At the PBEsol level, hcp lead (Pb) (P6<sub>3</sub>/mmc) (initial symmetry C2/m) shows a frequency of the lowest Γ-point optical mode (negative values denote imaginary frequencies) of 27.32 cm^-1, an α<sub>V</sub>/3 (300 K) of 25.34 ppm/°C, a linear thermal expansion coefficient perpendicular to the c axis at 300 K of 25.89 ppm/°C, an α<sub>c</sub> at 300 K of 24.24 ppm/°C, a Grüneisen constant γ at 300 K of 2.607 and a heat capacity C<sub>p</sub> at 300 K of 26.68 J/(mol K). As measured, Pb (Fm-3m) has a linear thermal expansion coefficient of 29.3 10⁻⁶/K (milled) and a heat capacity of 26.1 J/(mol K) (approximate, building-grade material). As measured, Pb (close-packed, Fm-3m) has a Grüneisen parameter of 2.7. As measured, Pb (fcc, Fm-3m) has a linear thermal expansion coefficient of 29 10⁻⁶/K (273 to 373 K) and a linear thermal expansion coefficient of 29.1 10⁻⁶/K (293 to 373 K).

According to r2SCAN, Ir3Te8 (R-3) has a frequency of the lowest Γ-point optical mode (negative values denote imaginary frequencies) of 56.64 cm^-1, an α<sub>V</sub>/3 (300 K) of 8.281 ppm/°C, a Grüneisen constant γ at 300 K of 1.149, a heat capacity C<sub>p</sub> at 300 K of 269.7 J/(mol K) and a third-law entropy at 298.15 K of 434.5 J/(mol K).

According to r2SCAN, Sc<sub>2</sub>SbAs (R-3m) has a frequency of the lowest Γ-point optical mode (negative values denote imaginary frequencies) of 138.7 cm^-1, an α<sub>V</sub>/3 (300 K) of 10.52 ppm/°C, a linear thermal expansion coefficient perpendicular to the c axis at 300 K of 10.58 ppm/°C, an α<sub>c</sub> at 300 K of 10.41 ppm/°C, a Grüneisen constant γ at 300 K of 1.474 and a heat capacity C<sub>p</sub> at 300 K of 95.84 J/(mol K).

According to PET-OMAD-S (machine-learned potential), Heusler SnRu<sub>2</sub>Hf has a frequency of the lowest Γ-point optical mode (negative values denote imaginary frequencies) of 161.2 cm^-1, an α<sub>V</sub>/3 (300 K) of 7.032 ppm/°C, a Grüneisen constant γ at 300 K of 1.788, a heat capacity C<sub>p</sub> at 300 K of 95.16 J/(mol K) and a third-law entropy at 298.15 K of 126.44 J/(mol K).

At the r2SCAN level, the barium scandium copper telluride BaScCuTe<sub>3</sub> (Cmcm) shows a frequency of the lowest Γ-point optical mode (negative values denote imaginary frequencies) of 43.91 cm^-1, an α<sub>V</sub>/3 (300 K) of 16.21 ppm/°C, a Grüneisen constant γ at 300 K of 1.511, a heat capacity C<sub>p</sub> at 300 K of 148.92 J/(mol K) and a third-law entropy at 298.15 K of 265.14 J/(mol K).

At the PBEsol level, CaMgSn intermetallic (Pnma) shows a frequency of the lowest Γ-point optical mode (negative values denote imaginary frequencies) of 61.49 cm^-1, an α<sub>V</sub>/3 (300 K) of 15.98 ppm/°C, a Grüneisen constant γ at 300 K of 1.382, a heat capacity C<sub>p</sub> at 300 K of 73.05 J/(mol K) and a third-law entropy at 298.15 K of 108.03 J/(mol K).

According to PBEsol, MgScCu2 (P63/mmc) has a frequency of the lowest Γ-point optical mode (negative values denote imaginary frequencies) of 95.37 cm^-1, an α<sub>V</sub>/3 (300 K) of 14.70 ppm/°C, a Grüneisen constant γ at 300 K of 1.574, a heat capacity C<sub>p</sub> at 300 K of 97.52 J/(mol K) and a third-law entropy at 298.15 K of 132.88 J/(mol K).

At the r2SCAN level, L12 YAl3 (Pm-3m) shows a frequency of the lowest Γ-point optical mode (negative values denote imaginary frequencies) of 179.2 cm^-1, an α<sub>V</sub>/3 (300 K) of 13.27 ppm/°C, a Grüneisen constant γ at 300 K of 1.639, a heat capacity C<sub>p</sub> at 300 K of 93.40 J/(mol K) and a third-law entropy at 298.15 K of 106.44 J/(mol K).